First-principles data

Formula & Symmetry & Method & Colour CIELAB (L*) & Colour CIELAB (a*) & Colour CIELAB (b*) & Colour CIELAB (C*) \\
\hline
MgPt2Ag & P4/mmm & r2SCAN & 79 & 2 & 2 & 3 \\
Y2ZrInC & P4/mmm & r2SCAN & 78 & -2 & 0.00 & 2 \\
Ti₂MnIr₂AgAl₂ & #115 & r2SCAN & 78 & -3 & 1 & 3 \\
TaPtSe₅ & #63 & r2SCAN+rVV10 & 70 & 1 & 0.00 & 1 \\
ZrBeSi & P63/mmc & r2SCAN & 77 & 0.00 & 3 & 3 \\
TiRh₄Zn₃ & #139 & r2SCAN & 78 & 1 & -2 & 3 \\
Y₄Ni₄In & #12 & r2SCAN & 80 & 2 & 3 & 3 \\
IrGe2 & C2/m & r2SCAN & 74 & 0.00 & -2 & 2 \\
Zr₂ZnAl₃ & #166 & r2SCAN & 79 & 1 & 2 & 2 \\
Ti2NbIn & Cmcm & r2SCAN & 78 & -2 & 3 & 3 \\
Pt3AlSi5 & C2/c & r2SCAN & 66 & 8 & 2 & 9 \\
Ba₂Bi & #139 & r2SCAN+rVV10 & 69 & -2 & 1 & 3 \\